DFT results

Task: estimate the LDA result for AgBTe2 (space group I-42d).
Answer: unit-cell volume (16 atoms) 372.7 Å³